crystal, symmetry, method, result
YMg5Au2, Immm, DFT (r2SCAN), "unscreened plasma frequency 5.63 eV; v_F,rms 7.49 ×10⁵ m/s; ρ_0 × λ 12.1 ×10⁻¹⁶ Ω m²; minimum plasma frequency 5.49 eV; maximum plasma energy ħω_p 5.86 eV; resistivity × MFP along the best axis 11.4 ×10⁻¹⁶ Ω m²"
NbNiSn, P63/mmc, DFT (r2SCAN), "unscreened plasma frequency 2.76 eV; v_F,rms 2.63 ×10⁵ m/s; ρ_0 × λ 18.9 ×10⁻¹⁶ Ω m²; minimum plasma frequency 2.39 eV; maximum plasma energy ħω_p 3.38 eV; resistivity × MFP along the best axis 13.0 ×10⁻¹⁶ Ω m²"
Zr₂RhAs, "Amm2, #38", DFT (r2SCAN), "unscreened plasma frequency 3.12 eV; v_F,rms 3.00 ×10⁵ m/s; ρ_0 × λ 16.6 ×10⁻¹⁶ Ω m²; minimum plasma frequency 2.22 eV; maximum plasma energy ħω_p 3.65 eV; resistivity × MFP along the best axis 12.8 ×10⁻¹⁶ Ω m²"
ordered Ta₂Ga₀.₅Al₀.₅, "P4/mcc, #124", DFT (r2SCAN), "unscreened plasma frequency 3.65 eV; v_F,rms 4.04 ×10⁵ m/s; ρ_0 × λ 15.3 ×10⁻¹⁶ Ω m²; minimum plasma frequency 3.00 eV; maximum plasma energy ħω_p 4.69 eV; resistivity × MFP along the best axis 9.82 ×10⁻¹⁶ Ω m²"
Sc₆MgRu₅, "Immm, #71", DFT (r2SCAN), "unscreened plasma frequency 4.24 eV; v_F,rms 4.55 ×10⁵ m/s; ρ_0 × λ 13.6 ×10⁻¹⁶ Ω m²; minimum plasma frequency 4.07 eV; maximum plasma energy ħω_p 4.38 eV; resistivity × MFP along the best axis 13.0 ×10⁻¹⁶ Ω m²"
Pt₂O₃F₂, "P1̄, #2", DFT (r2SCAN), "unscreened plasma frequency 1.04 eV; v_F,rms 1.23 ×10⁵ m/s; ρ_0 × λ 61.3 ×10⁻¹⁶ Ω m²; minimum plasma frequency 0.69 eV; maximum plasma energy ħω_p 1.35 eV; resistivity × MFP along the best axis 39.7 ×10⁻¹⁶ Ω m²"
Sc₂ZrCo, "Pnma, #62", DFT (r2SCAN), "unscreened plasma frequency 1.98 eV; v_F,rms 1.76 ×10⁵ m/s; ρ_0 × λ 23.7 ×10⁻¹⁶ Ω m²; minimum plasma frequency 1.71 eV; maximum plasma energy ħω_p 2.40 eV; resistivity × MFP along the best axis 16.9 ×10⁻¹⁶ Ω m²"
Ce₄O₄S₃, "Pbam, #55", DFT (r2SCAN), "unscreened plasma frequency 0.41 eV; v_F,rms 0.30 ×10⁵ m/s; ρ_0 × λ 99.9 ×10⁻¹⁶ Ω m²; minimum plasma frequency 0.14 eV; maximum plasma energy ħω_p 0.52 eV; resistivity × MFP along the best axis 69.4 ×10⁻¹⁶ Ω m²"
CaRu₂SiP, "I4mm, #107", DFT (r2SCAN), "unscreened plasma frequency 4.01 eV; v_F,rms 4.29 ×10⁵ m/s; ρ_0 × λ 14.3 ×10⁻¹⁶ Ω m²; minimum plasma frequency 3.90 eV; maximum plasma energy ħω_p 4.21 eV; resistivity × MFP along the best axis 12.1 ×10⁻¹⁶ Ω m²"
SrLa₂MgN, "P4/mmm, #123", r2SCAN+rVV10, "unscreened plasma frequency 3.00 eV; v_F,rms 3.03 ×10⁵ m/s; ρ_0 × λ 19.1 ×10⁻¹⁶ Ω m²; minimum plasma frequency 2.93 eV; maximum plasma energy ħω_p 3.03 eV; resistivity × MFP along the best axis 17.5 ×10⁻¹⁶ Ω m²"
Y₂Ag₂Al₃, "Cmcm, #63", DFT (r2SCAN), "unscreened plasma frequency 3.14 eV; v_F,rms 3.66 ×10⁵ m/s; ρ_0 × λ 20.2 ×10⁻¹⁶ Ω m²; minimum plasma frequency 2.73 eV; maximum plasma energy ħω_p 3.74 eV; resistivity × MFP along the best axis 15.2 ×10⁻¹⁶ Ω m²"
ZrNi12Al3, P4/mmm, DFT (r2SCAN), "unscreened plasma frequency 2.85 eV; v_F,rms 2.47 ×10⁵ m/s; ρ_0 × λ 19.3 ×10⁻¹⁶ Ω m²; minimum plasma frequency 2.11 eV; maximum plasma energy ħω_p 3.15 eV; resistivity × MFP along the best axis 15.7 ×10⁻¹⁶ Ω m²"
Pd₆In₂Sb, "P6̄2m, #189", DFT (r2SCAN), "unscreened plasma frequency 4.88 eV; v_F,rms 6.75 ×10⁵ m/s; ρ_0 × λ 15.1 ×10⁻¹⁶ Ω m²; minimum plasma frequency 4.75 eV; maximum plasma energy ħω_p 5.12 eV; resistivity × MFP along the best axis 12.6 ×10⁻¹⁶ Ω m²"
Ag₃Ga₈, "Pm3̄m, #221", DFT (r2SCAN), "unscreened plasma frequency 6.41 eV; v_F,rms 9.62 ×10⁵ m/s; ρ_0 × λ 12.1 ×10⁻¹⁶ Ω m²"
MnCu₄Au, "Cmmm, #65", DFT (r2SCAN), "unscreened plasma frequency 5.29 eV; v_F,rms 6.42 ×10⁵ m/s; ρ_0 × λ 12.0 ×10⁻¹⁶ Ω m²; minimum plasma frequency 5.13 eV; maximum plasma energy ħω_p 5.45 eV; resistivity × MFP along the best axis 11.1 ×10⁻¹⁶ Ω m²"
Fe₂NbSn, "Fm3̄m, #225", DFT (r2SCAN), "unscreened plasma frequency 3.61 eV; v_F,rms 4.39 ×10⁵ m/s; ρ_0 × λ 17.7 ×10⁻¹⁶ Ω m²"
MgCuAu₄Al₂, "R3̄m, #166", DFT (r2SCAN), "unscreened plasma frequency 8.23 eV; v_F,rms 13.0 ×10⁵ m/s; ρ_0 × λ 9.67 ×10⁻¹⁶ Ω m²; minimum plasma frequency 8.02 eV; maximum plasma energy ħω_p 8.33 eV; resistivity × MFP along the best axis 9.40 ×10⁻¹⁶ Ω m²"
ordered NiSb₁.₅As₀.₅, "Pm, #6", DFT (r2SCAN), "unscreened plasma frequency 4.53 eV; v_F,rms 6.22 ×10⁵ m/s; ρ_0 × λ 15.8 ×10⁻¹⁶ Ω m²; minimum plasma frequency 3.95 eV; maximum plasma energy ħω_p 5.17 eV; resistivity × MFP along the best axis 12.9 ×10⁻¹⁶ Ω m²"
V5WCr6, Cmmm, DFT (r2SCAN), "unscreened plasma frequency 5.63 eV; v_F,rms 4.35 ×10⁵ m/s; ρ_0 × λ 7.48 ×10⁻¹⁶ Ω m²; minimum plasma frequency 5.34 eV; maximum plasma energy ħω_p 6.10 eV; resistivity × MFP along the best axis 6.34 ×10⁻¹⁶ Ω m²"
La₆Rh₃Zn, "P2₁/m, #11", DFT (r2SCAN), "unscreened plasma frequency 1.72 eV; v_F,rms 2.03 ×10⁵ m/s; ρ_0 × λ 37.0 ×10⁻¹⁶ Ω m²; minimum plasma frequency 1.34 eV; maximum plasma energy ħω_p 1.99 eV; resistivity × MFP along the best axis 29.4 ×10⁻¹⁶ Ω m²"
Sr₁₀Al₄Si₆O, "Immm, #71", DFT (r2SCAN), "unscreened plasma frequency 1.29 eV; v_F,rms 3.61 ×10⁵ m/s; ρ_0 × λ 114 ×10⁻¹⁶ Ω m²; minimum plasma frequency 0.26 eV; maximum plasma energy ħω_p 2.20 eV; resistivity × MFP along the best axis 40.1 ×10⁻¹⁶ Ω m²"
Sr2GeTeSe5, Cmc21, r2SCAN+rVV10, "unscreened plasma frequency 2.97 eV; v_F,rms 9.36 ×10⁵ m/s; ρ_0 × λ 52.5 ×10⁻¹⁶ Ω m²; minimum plasma frequency 0.37 eV; maximum plasma energy ħω_p 5.11 eV; resistivity × MFP along the best axis 17.8 ×10⁻¹⁶ Ω m²"
La₄NiGa, "P2₁/m, #11", DFT (r2SCAN), "unscreened plasma frequency 1.61 eV; v_F,rms 2.13 ×10⁵ m/s; ρ_0 × λ 44.3 ×10⁻¹⁶ Ω m²; minimum plasma frequency 1.43 eV; maximum plasma energy ħω_p 1.86 eV; resistivity × MFP along the best axis 37.0 ×10⁻¹⁶ Ω m²"
Ir₂CuInB, "P4/mmm, #123", DFT (r2SCAN), "unscreened plasma frequency 4.64 eV; v_F,rms 7.90 ×10⁵ m/s; ρ_0 × λ 18.8 ×10⁻¹⁶ Ω m²; minimum plasma frequency 3.83 eV; maximum plasma energy ħω_p 5.94 eV; resistivity × MFP along the best axis 12.0 ×10⁻¹⁶ Ω m²"